{"compound": "monoclinic VBiO₄", "method": "GGA-PBEsol", "unit cell volume (Z = 4) [Å³]": 302.0}
{"compound": "BeAlB", "space_group": "F4̄3m, #216", "method": "SevenNet-l3i5 (machine-learned potential)", "unit cell volume [Å³]": 122.2, "number of atoms in the cell": 12, "volume per atom [Å³]": 10.18}
{"compound": "RbPb2Br5", "space_group": "I4/mcm", "method": "B3LYP", "volume of the conventional unit cell (32 atoms) [Å³]": 1205}
{"compound": "Ag₅Ga₂", "space_group": "P1̄, #2", "method": "GGA-PBEsol", "unit cell volume (Z = 1) [Å³]": 114.8, "volume per atom [Å³]": 16.40}
{"compound": "Al₄PAs₃", "space_group": "Pmm2, #25", "method": "RPBE", "volume of the conventional unit cell [Å³]": 187.0, "number of formula units Z": 1}
{"compound": "Ge₅C₃", "space_group": "P4̄3m, #215", "method": "GFN1-xTB (tight binding)", "volume of the conventional unit cell (8 atoms) [Å³]": 122.5, "volume per atom [Å³]": 15.31}
{"compound": "LaCoNiB₂", "space_group": "I4̄m2, #119", "method": "r²SCAN", "cell volume (Z = 2) [Å³]": 132.0}
{"compound": "Ti₆InSn₂", "space_group": "P6̄2m, #189", "method": "HSE12s", "unit-cell volume (Z = 1) [Å³]": 168.4}
{"compound": "Ca₃PBi", "space_group": "Pm3̄m, #221", "method": "GGA-PBEsol", "conventional cell volume (5 atoms) [Å³]": 154.1}
{"compound": "Gd₂YAg₂Al", "space_group": "I4mm, #107", "method": "r²SCAN", "conventional cell volume [Å³]": 578.9, "number of formula units Z": 4, "volume per atom [Å³]": 24.12}
{"compound": "Be₇B₂Se₁₀", "space_group": "C2, #5", "method": "r²SCAN", "cell volume V (38 atoms) [Å³]": 651.7}
{"compound": "Rb₂K₄S₃", "space_group": "Amm2, #38", "method": "r²SCAN+rVV10", "volume of the unit cell [Å³]": 556.2, "number of formula units Z": 2}
{"compound": "Rb2AuH3", "space_group": "C2/c", "method": "r²SCAN", "unit cell volume [Å³]": 549.8, "number of formula units Z": 4}
{"compound": "GaAl4As5", "space_group": "P21", "method": "r²SCAN+rVV10", "cell volume V [Å³]": 453.6, "number of formula units Z": 2}
{"compound": "Hf₃Te", "space_group": "I4̄, #82", "method": "HSE", "unit cell volume (Z = 8) [Å³]": 705.9, "volume per atom [Å³]": 22.06}
{"compound": "MnZn₂", "space_group": "P4/mmm, #123", "method": "LDA", "remark": "not the ground state", "conventional cell volume [Å³]": 44.70, "number of atoms in the cell": 3, "volume per atom [Å³]": 14.90}